{"compound": "orthorhombic FeSc₃", "space_group": "Immm, No. 71", "method": "r²SCAN", "volume of the unit cell [Å³]": 164.2, "number of formula units Z": 2}
{"compound": "GaAlO3", "space_group": "R-3c", "method": "PBEsol", "conventional cell volume (hexagonal axes, 30 atoms) [Å³]": 275.7, "volume per atom [Å³]": 9.190}
{"compound": "HfTiCN", "space_group": "P3m1", "method": "r2SCAN+D3(BJ)-ATM", "unit cell volume [Å³]": 45.20, "number of formula units Z": 1}
{"compound": "tetragonal KLaF₄ (potassium lanthanum fluoride)", "space_group": "P4/mmm, No. 123", "method": "AM05", "cell volume [Å³]": 103.2, "number of atoms in the cell": 6, "volume per atom [Å³]": 17.20}
{"compound": "chervetite (lead pyrovanadate)", "method": "r²SCAN", "volume of the unit cell [Å³]": 660.0, "number of atoms in the cell": 44, "volume per atom [Å³]": 15.00}
{"compound": "orthorhombic TcTiAs₂", "space_group": "Pmc2₁, No. 26", "method": "r²SCAN", "unit cell volume [Å³]": 129.4, "number of formula units Z": 2, "volume per atom [Å³]": 16.18}
{"compound": "TiSiO4", "space_group": "Cmmm", "method": "r²SCAN", "cell volume (12 atoms) [Å³]": 109.1}
{"compound": "rhombohedral Bi₆Ag₃Pt₂Ni", "space_group": "R3̄, No. 148", "method": "PBEsol", "volume of the unit cell (hexagonal axes) [Å³]": 836.6, "number of formula units Z": 3}
{"compound": "orthorhombic Mo₂Ti₂CN", "space_group": "Imm2, No. 44", "method": "r²SCAN", "cell volume (12 atoms) [Å³]": 151.8, "volume per atom [Å³]": 12.65}
{"compound": "orthorhombic Cs₂GeF₂Br₂Cl₂", "space_group": "Fmmm, No. 69", "method": "PBEsol", "volume of the conventional unit cell (Z = 4) [Å³]": 1051, "volume per atom [Å³]": 29.19}
{"compound": "CaPd2Zn2", "space_group": "I4/mmm", "method": "PET-MAD-S 1.6 (machine-learned potential)", "cell volume V (10 atoms) [Å³]": 187.4}
{"compound": "AuCuSn2", "space_group": "Imm2", "method": "PET-MAD-S 1.6 (machine-learned potential)", "cell volume V (Z = 4) [Å³]": 333.6}